When the Ga_{Sn} defect (site 2 of 2) in ordered Sn0.375Si0.625 (space group P-4m2) (1/12 substitution) is calculated with MS2 (remark: doubtful: it includes the strain energy of another functional's geometry), the substitution energy is 0.2 eV.
We ran DFT (r2SCAN) on tungsten monoboride (space group P6_3/mmc) and found that its density is 14.61 g/cm³, its energy above competing phases is 295 meV/atom, its cohesive energy is 7.16 eV/atom and its states at Fermi level is 0.50 per eV per atom. In the lab, WB (tetragonal, I41/amd) shows a density of 16 g/cm³ (X-ray density) and a cohesive energy of 7.73 eV per atom (atomization energy from thermochemical data at 298 K).
We ran r2SCAN+rVV10 on C11H13NO3S (space group P-1) and found that its field gradient Vzz (N) is -7.12 ×10²¹ V/m², its field gradient's asymmetry (N) is 0.50, its quadrupole coupling size (N) is 3.52 MHz, its highest NQR line (N) is 3.08 MHz, its field gradient Vzz (S) is 19.3 ×10²¹ V/m² and its field gradient's asymmetry (S) is 0.88.
We ran DFT (r2SCAN) on amorphous Y38Zn36Si26 oxide (remark: a learned potential made the glass) and found that its static dielectric constant is 11.877.
We ran DFT (r2SCAN) on Sr2ZnGa2 (space group C2/m) and found that its interband ε2 (0.5 eV) is 49, its interband ε2 (0.75 eV) is 29, its interband ε2 (1 eV) is 25, its interband ε2 (1.25 eV) is 24, its interband ε2 (1.5 eV) is 21 and its interband ε2 (2 eV) is 15.
When CdSnSCl2 (space group Cmcm) is calculated with r2SCAN+rVV10 shifted to the HSE06 gap, the refractive index at 589 nm (along a) is 2.47, the refractive index at 589 nm (along b) is 2.37 and the refractive index at 589 nm (along c) is 2.40.
We ran DFT (r2SCAN) on La4YMg2 (space group R-3m) and found that its interband ε2 (0.5 eV) is 76, its interband ε2 (0.75 eV) is 61, its interband ε2 (1 eV) is 39, its interband ε2 (1.25 eV) is 33, its interband ε2 (1.5 eV) is 35 and its interband ε2 (2 eV) is 20.
When ZrTiGe (space group P-62m) (at 15 GPa) is calculated with DFT (r2SCAN), the change in volume is -9.360 %.
When K2CuH2F8 (space group P2_1/c) is calculated with DFT (r2SCAN), the field gradient Vzz (K) is 0.66 ×10²¹ V/m², the field gradient's asymmetry (K) is 0.55, the quadrupole coupling size (K) is 0.962 MHz, the highest NQR line (K) is 0.505 MHz, the field gradient Vzz (Cu) is -9.56 ×10²¹ V/m² and the field gradient's asymmetry (Cu) is 0.07.
We ran DFT (r2SCAN) on rock-salt yttrium nitride and found that its shear modulus is 129 GPa and its Young's modulus is 308 GPa.
We ran DFT (r2SCAN) on Ba5Ga6 (space group Cmmm) and found that its plasma frequency is 0.82 eV, its rms Fermi velocity is 1.57 ×10⁵ m/s, its resistivity times mean free path is 126 ×10⁻¹⁶ Ω m², its lowest plasma frequency is 0.41 eV, its highest plasma frequency is 0.98 eV and its resistivity times mean free path along best axis is 93.2 ×10⁻¹⁶ Ω m².
When Sr4Sn2Bi5 (space group P2/m) is calculated with r2SCAN+rVV10, the interband ε2 (3 eV) is 8.5 and the interband ε2 (5 eV) is 5.6.